Formula, Symmetry, Case, Theory, Remark, Result, experiment
tetragonal potassium hydrogen difluoride (KHF2), -, -, PBEsol, doubtful, average linear CTE at 300 K 48.04 10⁻⁶/K; linear thermal expansion coefficient perpendicular to the c axis at 300 K 41.28 10⁻⁶/K; linear thermal expansion coefficient parallel to the c axis at 300 K 61.54 10⁻⁶/K; overall Grueneisen parameter (T = 300 K) 1.909; C_p at 300 K 75.80 J/(mol K); standard entropy at 298.15 K 102.56 J/(mol K), "heat capacity = 76.82 J/(mol K) (tetragonal, 298 K), standard entropy = 104.2 J/(mol K) (tetragonal, 298 K)"
rock-salt tin arsenide (SnAs), Fm-3m, at a pressure of 4 GPa, PET-OMAD-S (machine-learned potential), -, average linear CTE at 300 K 13.33 10⁻⁶/K; overall Grueneisen parameter (T = 300 K) 1.913; C_p at 300 K 49.56 J/(mol K); standard entropy at 298.15 K 82.88 J/(mol K), -
BaSrSi4, C222_1, -, PBEsol, -, average linear CTE at 300 K 11.00 10⁻⁶/K; overall Grueneisen parameter (T = 300 K) 1.261; C_p at 300 K 138.06 J/(mol K); standard entropy at 298.15 K 190.68 J/(mol K), -
argutite (germania) (GeO2), -, -, PBEsol, -, average linear CTE at 300 K 5.596 10⁻⁶/K; overall Grueneisen parameter (T = 300 K) 1.224; C_p at 300 K 52.38 J/(mol K); standard entropy at 298.15 K 42.33 J/(mol K), "linear thermal expansion coefficient = 4.51 10⁻⁶/K (tetragonal, 300 K, directional average), Grüneisen parameter = 1.166 (rutile, 293 K, thermal, from Hill average bulk modulus, ultrasonic pulse), heat capacity = 50.4 J/(mol K) (rutile, 293 K), standard entropy = 9.5 cal/(mol K) (tetragonal, 298 K)"